First-principles data

Calculations on Al4CuPtLa2 (Amm2) with HSEsol yield a unit-cell volume (Z = 2) of 327.1 Å³ and a volume per atom of 20.44 Å³.